Computed values

Calculations on orthorhombic Zn2GeAs4 (Pnma) with DFT-HSE06 yield a theoretical direct gap Eg^dir of 1.32 eV and a theoretical E_gap with SO coupling of 0.97 eV.
With DFT-HSE06, we obtain for orthorhombic scandium sesquiselenide (Sc2Se3) (Fddd) a theoretical direct gap Eg^dir of 1.47 eV, a theoretical E_gap with SO coupling of 1.30 eV and a theoretical Eg^dir (with SOC) of 1.31 eV. Experimentally, Sc2Se3 (Fddd) has a band gap of 2.13 eV.
With r2SCAN+rVV10, we obtain for cubic PmMgIn2 intermetallic (Fm-3m) a bulk modulus of 55 GPa.
Calculations on tetragonal ScAgO (scandium silver oxide) (P4/nmm) with AM05 yield a DOS within ~0.2 eV of EF of 0.236 states/eV per atom.
With PET-OMAD-S (machine-learned potential), we obtain for Sn5SiGe6 (P3m1) (-2% biaxial strain in the (0001) plane) an energy relative to the unstrained structure of 7.691 meV per atom and a half-trace of the in-plane stress tensor (compression negative) of -2.308 GPa.
With DFT-r2SCAN, we obtain for rhombohedral Al2(CN2)3 (R-3c) a r2SCAN band gap before spin-orbit correction of 3.41 eV.
Calculations on tetragonal Mg4Pd5Pt4 intermetallic (I4/m) with DFT-r2SCAN yield a ρ × λ (worst axis) of 20.3 ×10⁻¹⁶ Ω m².
Calculations on Zr2PbC MAX phase with DFT-r2SCAN yield a g(EF) of 0.41 per eV per atom.
Calculations on a statistically disordered mixed crystal of Cu2MgSiSe3S (Pmn2_1) with DFT-HSE06 yield a band gap from the valence band maximum to the conduction band edge near k = (0, 0, 0.39) of 2.66 eV.
With DFT-r2SCAN, we obtain for Ti2Ni3Si4 (Cmce) an ε2^inter(3 eV) of 16 and an ε2^inter(5 eV) of 11.
Calculations on orthorhombic BaCoO2 (barium cobalt oxide) (Cmme) ((010) in-plane biaxial strain of +0.75%) with DFT-PBEsol yield a magnetization M of 0.00 μB per atom.
Calculations on HfTi2Mo (Immm) with DFT-PBEsol yield a lowest zone-centre optic mode frequency (negative when imaginary) of 96.81 cm⁻¹.